First-principles data

Within r²SCAN, quasi-harmonic to first order, at constant pressure, with the electrons' part, if any, BeCoAlO$_{4}$ [P4$_{1}$22] is found to have a r2SCAN isobaric heat capacity at 300 K of 108.5 J/(mol K).
ZnAl$_{2}$S$_{4}$ [I-4] was studied in r²SCAN, quasi-harmonic to first order, at constant pressure, with the electrons' part, if any, where its r2SCAN isobaric heat capacity at 300 K equals 149.8 J/(mol K).
α-La$_{3}$Al$_{11}$ was studied in r²SCAN, quasi-harmonic to first order, at constant pressure, with the electrons' part, if any, where its r2SCAN isobaric heat capacity at 300 K equals 330 J/(mol K).
Ca2HfO4 [Pbca] was studied in r²SCAN, quasi-harmonic to first order, at constant pressure, with the electrons' part, if any, where its r2SCAN isobaric heat capacity at 300 K equals 142.8 J/(mol K).